Computed values

NbFe2In (space group Fm-3m), (110) surface, 6.4 Å film; DFT-HSE06; calculated electronic band gap 0.00 eV
La(CN2)Br (space group P2_1/m, no. 11); DFT-r2SCAN; electric field gradient Vzz at La -10.0 ×10²¹ V/m²; La-site field-gradient asymmetry parameter 0.23; unsigned quadrupole coupling constant (QCC) of La 49.9 MHz; highest La NQR frequency 10.6 MHz; electric field gradient Vzz at C -4.06 ×10²¹ V/m²; C-site field-gradient asymmetry parameter 0.19
bismuth telluride iodide (space group P3m1, no. 156); DFT-PBE; length of lattice vector a 4.427 Å; lattice parameter c 7.580 Å; vs experimental value: a = 4.31, c = 6.83 Å (CdI2 type (C6))
MgZn10Ga2 (space group Fmmm, no. 69); DFT-r2SCAN; unsigned quadrupole coupling constant (QCC) of Ga 9.44 MHz; highest Ga NQR frequency 4.79 MHz